Computed values

BaVS2H [P4/mmm] | PBEsol+DMFT | γ: 29.755 mJ/(mol K²)
Mg2CoPtSb2 [P-4m2] | PBEsol+DMFT | γ: 13.440 mJ/(mol K²)
Co2Mn3 [C2/m] | PBEsol+DMFT (remark: not the ground state) | γ: 32.660 mJ/(mol K²)
lanthanum chromate(V) (LaCrO4) [C2/c] | PBEsol+DMFT | γ: 36.084 mJ/(mol K²)
Ni2Co7 [Immm] | PBEsol+DMFT | γ: 141.57 mJ/(mol K²)
VCo4Ga3 [Cmcm], at a pressure of 5 GPa | PBEsol+DMFT | γ: 38.440 mJ/(mol K²)
MoWGe4 [Cmmm] | PBEsol+DMFT | γ: 3.126 mJ/(mol K²)
Co2AlGa2 [P-3m1] | PBEsol+DMFT | γ: 15.595 mJ/(mol K²)
RhNi5Cu6 [P2/m], (001) surface, 12.3 Å film | PBEsol+DMFT | γ: 87.94 mJ/(mol K²)
Hf6Fe5Co [Immm] | PBEsol+DMFT | γ: 32.78 mJ/(mol K²)
vanadium diantimonide (VSb2) [I4/mcm] | PBEsol+DMFT | γ: 10.821 mJ/(mol K²)
B11 TiAu | PBEsol+DMFT | γ: 2.916 mJ/(mol K²)
Ru3Pt2NiAl2 [P4/mmm] | PBEsol+DMFT | γ: 20.152 mJ/(mol K²)
Sr4Ni4Sb3AsN2 [P1] | PBEsol+DMFT | γ: 23.84 mJ/(mol K²)
Ti4Ir2Co4NiPtAl4 [I-42m], uniaxial strain ∥ [001]: +1% | PBEsol+DMFT | γ: 69.15 mJ/(mol K²)
ordered W0.5Mo0.5 [Cmmm] | PBEsol+DMFT | γ: 1.253 mJ/(mol K²)
FeMn3Ni3 [R3m] | PBEsol+DMFT | γ: 39.067 mJ/(mol K²)
CaLaRuCu [Amm2] | PBEsol+DMFT | γ: 3.096 mJ/(mol K²)
VCoAs [P4/nmm] | PBEsol+DMFT | γ: 11.784 mJ/(mol K²)
Sc2FeCo3 [R-3m], +1.6% (0001) biaxial strain, out-of-plane dimension fixed | PBEsol+DMFT | γ: 51.876 mJ/(mol K²)
In2Sc2Ni [Fmmm] | PBEsol+DMFT | γ: 10.145 mJ/(mol K²)
B2 CoAl [Pm-3m] | PBEsol+DMFT | γ: 2.102 mJ/(mol K²)
VZr2CN2 [Imm2] | PBEsol+DMFT | γ: 14.028 mJ/(mol K²)
Mn8Al [I4/mmm] | PBEsol+DMFT | γ: 112.68 mJ/(mol K²)